Calculated properties

r²SCAN predicts that β-sodium aluminate has a self-trapping energy for holes of 0.76 eV and a self-trapped hole (STH) level above E$_v$ of 1.96 eV.

r²SCAN gives GaSe (Pnnm) (remark: no self-trapped carrier was found) a self-trapping energy for holes of 0.00 eV.